[DFT-r2SCAN] Mo2C (molybdenum carbide) (space group No. 162), dilute vanadium substituting for molybdenum (remark: with a chemical potential of -0.02 eV for the replaced atom): solution energy E_sol (elemental solute reference) = -0.81 eV
[DFT-r2SCAN] bcc Ta, dilute limit of Co doping (remark: it replaces Ta): solution energy E_sol (elemental solute reference) = 0.15 eV, dissolution energy at saturation = 0.68 eV, ΔV = -7.3 Å³ per solute atom, impurity magnetic moment = 1.4 μ_B
[DFT-r2SCAN] intermetallic LaIrIn2 (space group No. 63), dilute limit of Al doping (remark: it replaces In; with a chemical potential of -0.48 eV for the replaced atom): solution energy E_sol (elemental solute reference) = -0.68 eV
[DFT-r2SCAN] β-Al12Mg17, dilute limit of Sn doping (remark: it replaces Al; with a chemical potential of 0.0 eV for the replaced atom): solution energy E_sol (elemental solute reference) = 0.08 eV
[DFT-r2SCAN] Mo2RuB2 (molybdenum ruthenium boride) (space group No. 58), dilute limit of Sc doping (remark: it replaces Mo; with a chemical potential of -0.34 eV for the replaced atom): solution energy E_sol (elemental solute reference) = -1.52 eV
[DFT-r2SCAN] WFe2P12 (tungsten iron phosphide) (space group No. 60), dilute limit of Sr doping (remark: it replaces W; with a chemical potential of -1.56 eV for the replaced atom): solution energy E_sol (elemental solute reference) = 2.01 eV
[DFT-r2SCAN] V5Si3 (vanadium silicide) (space group No. 140), dilute limit of P doping (remark: it replaces Si; with a chemical potential of -1.19 eV for the replaced atom): solution energy E_sol (elemental solute reference) = -2.11 eV
[DFT-r2SCAN] face-centered cubic Ir, dilute limit of Ti doping (remark: it replaces Ir): solution energy E_sol (elemental solute reference) = -2.92 eV, dissolution energy at saturation = 0.36 eV, ΔV = 0.3 Å³ per solute atom, maximum binding energy between the solute and a neighbouring vacancy = -0.31 eV
[DFT-r2SCAN] CuAu-type NiPt, dilute limit of Pd doping (remark: it replaces Pt; with a chemical potential of -0.22 eV for the replaced atom): solution energy E_sol (elemental solute reference) = 0.06 eV
[DFT-r2SCAN] ZrTiN2 (zirconium titanium nitride) (space group No. 123), dilute limit of Sr doping (remark: it replaces Ti; with a chemical potential of -2.86 eV for the replaced atom): solution energy E_sol (elemental solute reference) = -0.46 eV
[DFT-r2SCAN] L12-ordered CoPt3, dilute limit of Sn doping (remark: it replaces Co; with a chemical potential of -0.44 eV for the replaced atom): solution energy E_sol (elemental solute reference) = -1.01 eV
[DFT-r2SCAN] AlB2-type Si2Y, dilute limit of Nb doping (remark: it replaces Si; with a chemical potential of 0.0 eV for the replaced atom): solution energy E_sol (elemental solute reference) = 0.62 eV